First-principles data

Au4 In1 Sb3 (Cmmm, No. 65), -1.5% equibiaxial strain in (010) by BEEF-vdW => V/N 24.2 Å³/atom
B2 Co1 Mn1 (Pmn21, No. 31) by PBEsol => V/N 7.8 Å³/atom
Ir4Ge5 (P-4c2) by r2SCAN => V/N 16.2 Å³/atom
As1 Cd2 Ge2 P3 (C2, No. 5) by r2SCAN => V/N 23.1 Å³/atom